With r2SCAN+SOC, we obtain for ordered Sn<sub>0.5</sub>Ge<sub>0.25</sub>Si<sub>0.25</sub> in P-6m2, No. 187 a volume of the conventional unit cell of 223.5 Å³ and a number of atoms in the cell of 8.
Calculations on lanthanum scandium oxide (LaScO<sub>3</sub>) in P-3m1, No. 164 with MACE-MPA-0 (machine-learned potential) yield a unit cell volume of 139.5 Å³ and a number of formula units Z of 2.
With DFT (r2SCAN), we obtain for lithium lanthanum neptunium oxide (Li<sub>2</sub>LaNpO<sub>6</sub>) in R-3, No. 148 a unit cell volume (hexagonal axes) of 406.2 Å³, a number of atoms in the cell of 30 and a volume per atom of 13.54 Å³.
Calculations on YAB (Al<sub>3</sub>B<sub>4</sub>O<sub>12</sub>Y) with revPBE+D3 yield a conventional cell volume (hexagonal axes) of 546.6 Å³ and a number of formula units Z of 3.
Calculations on K3RbF4 in Cmmm with PET-MAD-S 1.6 (machine-learned potential) yield a unit-cell volume of 315.0 Å³, a number of atoms in the cell of 16 and a volume per atom of 19.69 Å³.
With DFT (r2SCAN), we obtain for O<sub>12</sub>P<sub>4</sub>RbSm in C2/c, No. 15 a unit cell volume (Z = 4) of 990.7 Å³.
Calculations on potassium platinum silicide (KPtSi) in P4/nmm, No. 129 with DFT (r2SCAN) yield a unit cell volume (Z = 2) of 146.0 Å³.
Calculations on platinum lead germanide (Pt<sub>5</sub>PbGe) in P4/nmm, No. 129 with DFT (r2SCAN) yield a unit cell volume (Z = 2) of 237.3 Å³.
With DFT (r2SCAN), we obtain for Li2GeTe3 in Cc a unit cell volume (24 atoms) of 731.0 Å³.
With DFT (PBEsol), we obtain for Sn2HgBi2 in P-1 a volume of the unit cell of 141.3 Å³, a number of formula units Z of 1 and a volume per atom of 28.25 Å³.
Calculations on NO<sub>2</sub>SbSr in I4/mcm, No. 140 with MACE-MPA-0 (machine-learned potential) yield a unit cell volume (20 atoms) of 273.5 Å³.
Calculations on orthorhombic ClIn with DFT (PBE) yield a cell volume V (Z = 4) of 271.8 Å³.